First-principles data

When TaNi3 on InGaP2(110) is calculated with DFT (r2SCAN), the interface energy is 0.75 J/m^2.
When Ti3Sb on 6H-SiC(0001) is calculated with DFT (r2SCAN), the interface energy is 0.92 J/m^2.
When TiSi on Si(001), with segregated Zn is calculated with DFT (r2SCAN), the interface energy is 1.51 J/m^2.
We ran DFT (r2SCAN) on a Zr₃Cu₄Si₂/6H-SiC (0001̄) Schottky contact and found that its interface energy is 1.12 J/m^2.
When a PdZn/GaN (0001) Schottky contact is calculated with DFT (r2SCAN), the interface energy is 1.39 J/m^2.
When a V₃Si/ZnS (001) Schottky contact is calculated with DFT (r2SCAN), the interface energy is 0.98 J/m^2.
When an IrGa/SiGe (110) Schottky contact is calculated with DFT (r2SCAN), the interface energy is 0.30 J/m^2.
When ReB2 on AlAs(110) is calculated with DFT (r2SCAN), the interface energy is 2.80 J/m^2.
When a ZrCr₂/3C-SiC (110) Schottky contact is calculated with DFT (r2SCAN), the interface energy is 1.49 J/m^2.
When a Ga/ZnS (110) Schottky contact is calculated with DFT (r2SCAN), the interface energy is 0.383 J/m^2.
When a C₄₉-TiSi₂/Si (110) Schottky contact, with segregated Au is calculated with DFT (r2SCAN), the interface energy is 1.13 J/m^2.
When a Hf/AlGaN₂ (0001) Schottky contact is calculated with DFT (r2SCAN), the interface energy is -3.27 J/m^2.
When a K/Ge (111) Schottky contact is calculated with DFT (r2SCAN), the interface energy is 0.0129 J/m^2.
We ran DFT (r2SCAN) on a Mo₈P₅/InGaAs₂ (001) Schottky contact and found that its interface energy is 1.10 J/m^2.
When a HfIr₃/InAs (110) Schottky contact is calculated with DFT (r2SCAN), the interface energy is 1.15 J/m^2.
When a Ti₃Pt/AlGaSb₂ (110) Schottky contact is calculated with DFT (r2SCAN), the interface energy is 0.34 J/m^2.
When a GdSi/β-Ga₂O₃ (100) Schottky contact is calculated with DFT (r2SCAN), the interface energy is -2.90 J/m^2.
We ran DFT (r2SCAN) on an YAs/c-BN (110) Schottky contact and found that its interface energy is 2.93 J/m^2.
We ran DFT (r2SCAN) on a Pt₃Sn/GaN (0001̄) Schottky contact and found that its interface energy is 0.61 J/m^2.
We ran DFT (r2SCAN) on a La₃In/BAs (110) Schottky contact and found that its interface energy is -1.28 J/m^2.
We ran DFT (r2SCAN) on Au on BP(001) and found that its interface energy is 0.860 J/m^2.
When a C₄₉-TiSi₂/Ga₂AsP (110) Schottky contact is calculated with DFT (r2SCAN), the interface energy is 0.912 J/m^2.
We ran DFT (r2SCAN) on a NiGa/GaAs (001) Schottky contact and found that its interface energy is 0.98 J/m^2.
We ran DFT (r2SCAN) on a MgLa/4H-SiC (0001̄) Schottky contact and found that its interface energy is 1.08 J/m^2.
When a Ba/Ga₂AsP (110) Schottky contact is calculated with DFT (r2SCAN), the interface energy is -2.02 J/m^2.
When a Cr₃Si/AlN (0001) Schottky contact is calculated with DFT (r2SCAN), the interface energy is 3.07 J/m^2.
We ran DFT (r2SCAN) on a Mg/CdTe (001) Schottky contact and found that its interface energy is -0.73 J/m^2.
We ran DFT (r2SCAN) on a RhTe₂/AlGaSb₂ (001) Schottky contact and found that its interface energy is 0.42 J/m^2.
When ScSi on Ge(001) is calculated with DFT (r2SCAN), the interface energy is 0.437 J/m^2.
When a TaNi₂/β-Ga₂O₃ (100) Schottky contact is calculated with DFT (r2SCAN), the interface energy is 1.17 J/m^2.
When a PtTe/6H-SiC (0001) Schottky contact is calculated with DFT (r2SCAN), the interface energy is 0.59 J/m^2.
When K on ZnTe(001) is calculated with DFT (r2SCAN), the interface energy is -1.59 J/m^2.